DFT results

Mg1 O1 Sc3 in Pm-3m, no. 221 by r²SCAN → unit cell volume (Z = 1) 89.85 Å³
Cr2 Nb1 in I41/amd, no. 141 by HSE12s → unit cell volume (Z = 4) 160.7 Å³
Re1 W8 in I4/mmm, no. 139 by r²SCAN → unit cell volume (18 atoms) 284.1 Å³
Pb1 Se2 Sn1 in R-3m, no. 166 by AM05 → unit cell volume (hexagonal axes, 12 atoms) 329.6 Å³
Ba1 Ca1 Si2 Zn2 in P-3m1, no. 164 by r²SCAN → unit cell volume 142.5 Å³, number of formula units Z 1
Al2 As3 B1 in P3m1, no. 156 by r²SCAN → unit cell volume (Z = 1) 119.4 Å³
Sn1 V1 in I4/mmm, no. 139 by r²SCAN → unit cell volume 152.0 Å³, number of formula units Z 4, volume per atom 19.01 Å³
ZnZrF6 (zinc fluorozirconate) in R-3, no. 148 by PET-OMAD-S (machine-learned potential) → unit cell volume (hexagonal axes, 24 atoms) 385.1 Å³, volume per atom 16.04 Å³
FeTiO3 (iron titanium trioxide) in R3c, no. 161 by GGA-PBEsol → unit cell volume (hexagonal axes) 299.9 Å³, number of atoms in the cell 30
SnHg2ZnTe4 in R3m by vdW-DF2 → unit cell volume (hexagonal axes, Z = 3) 985.8 Å³
baddeleyite-type TaNO by PET-OMat-S+D3(BJ) (machine-learned potential) → unit cell volume (12 atoms) 128.3 Å³
Al5 Ti3 in Cmmm, no. 65 by GAM → unit cell volume (16 atoms) 248.8 Å³, volume per atom 15.55 Å³